1. La3Ag2Au9 (Immm): DFT-r2SCAN principal EFG component Vzz at the Ag site -3.60 ×10²¹ V/m², (Vxx − Vyy)/Vzz at the Ag site 0.93
2. ordered SnTa0.5Nb0.5S2 (P-6m2): DFT-r2SCAN principal EFG component Vzz at the Nb site -4.40 ×10²¹ V/m², (Vxx − Vyy)/Vzz at the Nb site 0.00, unsigned quadrupole coupling constant (QCC) of Nb 34.0 MHz, highest nuclear quadrupole resonance frequency of niobium 5.67 MHz
3. Y2IrAgAl4 (Amm2): DFT-r2SCAN principal EFG component Vzz at the Ag site 6.15 ×10²¹ V/m², (Vxx − Vyy)/Vzz at the Ag site 0.38
4. FePt2Be (P4/mmm): DFT-r2SCAN principal EFG component Vzz at the Fe site 4.01 ×10²¹ V/m², (Vxx − Vyy)/Vzz at the Fe site 0.00, principal EFG component Vzz at the Be site -0.07 ×10²¹ V/m², (Vxx − Vyy)/Vzz at the Be site 0.00, unsigned quadrupole coupling constant (QCC) of Be 0.093 MHz, highest nuclear quadrupole resonance frequency of beryllium 0.047 MHz